First-principles data

La₂TiBiO₆ (R3) | PBE | volume of the conventional unit cell (hexagonal axes, Z = 3): 494.1 Å³
TaAu₃ (Fm-3m) | PET-OMAD-S (machine-learned potential) | cell volume V (Z = 4): 269.7 Å³
WAu₃ (Fm-3m) | TPSS | volume of the conventional unit cell: 271.6 Å³ | number of atoms in the cell: 16
HfTaC2 (P4/nmm) | MACE-MPA-0 (machine-learned potential) | conventional cell volume: 94.19 Å³ | number of atoms in the cell: 8
Nb₂CN (Imm2) | PET-OMAD-S (machine-learned potential) | volume of the conventional unit cell (Z = 2): 87.66 Å³
half-Heusler NaMgP (F-43m) | rSCAN | cell volume V: 253.4 Å³ | number of formula units Z: 4 | volume per atom: 21.12 Å³
Hg3ZnSe2Te2 (Pmm2) | Stillinger-Weber (force field) | unit cell volume (8 atoms): 235.0 Å³
Sc₃IrIn₂Al₃ (P-62m) | r2SCAN | conventional cell volume (9 atoms): 175.4 Å³
CsAuTe3 (C2/c) | r2SCAN | cell volume V (20 atoms): 796.0 Å³
La₄Mn₃FeSi₄ (I-42m) | PBEsol | conventional cell volume: 469.9 Å³ | number of formula units Z: 2 | volume per atom: 19.58 Å³
CuAl (P6₃/mmc) | PBEsol | unit-cell volume: 53.22 Å³ | number of atoms in the cell: 4 | volume per atom: 13.31 Å³
LaRh₂B₂C (I4/mmm) | r2SCAN+rVV10 | unit-cell volume (12 atoms): 154.4 Å³